When TiMg2 (P6/mmm) is calculated with BEEF-vdW (remark: without LO-TO splitting), the maximum zone-center phonon frequency (no LO-TO splitting) is 307 cm-1. We ran r²SCAN+rVV10 on NH4In(C2O4)2·2H2O (P6222) (remark: without LO-TO splitting) and found that its maximum zone-center phonon frequency (no LO-TO splitting) is 3629 cm-1. When AuRb3SeS (R3c) is calculated with r2SCAN (remark: without LO-TO splitting), the maximum zone-center phonon frequency (no LO-TO splitting) is 334 cm-1. We ran PBEsol+D4 on CdNa2SiSe4 (I-42m) (remark: without LO-TO splitting) and found that its maximum zone-center phonon frequency (no LO-TO splitting) is 398 cm-1.